[DFT-HSE06] Ba4NiO6 (barium nickel oxide) (space group No. 167): high-frequency dielectric constant = 4.66, n = 2.16, birefringence Δn = 0.036, reflectance in the transparent region below the gap = 0.135, electronic dipole polarizability = 24.4 Å³ per formula unit
[DFT-HSE06] CsSrP (cesium strontium phosphide) (space group No. 129): density ρ = 3.559 g/cm^3, mean nearest-neighbor separation = 3.223 Å, unit-cell parameter a = 5.382 Å, lattice parameter c = 8.101 Å, ⟨d⟩ from the Sr site to its 4 NNs = 3.061 Å
[r2SCAN+rVV10 with HSE06 band edges] P-6m2 WN(10-10) on Fm-3m Li3Sb(100) (remark: this method failed a lab check: a barrier's change between two metals on one substrate): barrier height ΦBn = 1.04 eV, barrier height ΦBp = -0.00838 eV
[r2SCAN+rVV10] Y3NiSn2 intermetallic (space group No. 62), (101)-oriented surface: E_surf = 1.13 J/m²
[DFT-r2SCAN] NaCuNpSe3 (sodium copper neptunium selenide) (space group No. 63), Mössbauer signal from 237Np nuclei: Np Mössbauer shift δ (w.r.t. NpAl2) = 4 mm/s
[DFT-r2SCAN] CePaN2Te (space group No. 107): E above hull = 0.0 meV/atom, energy of cohesion = 6.38 eV atom⁻¹, density ρ = 8.48 g/cm^3, spin-orbit-corrected formation energy per atom = -1.946 eV atom⁻¹
[r2SCAN with HSE06 band edges] ilmenite-type ZnTiO3 (space group R-3), Fe on Zn's site, in the growth that favours it most (remark: further charges may be stable): formation energy E_f of the defect with charge -2 for a Fermi level at the top of the valence band = 9.21 eV
[DFT-r2SCAN] Tl2RhS3 (thallium rhodium sulfide) (space group No. 11): formation enthalpy = -0.44 eV atom⁻¹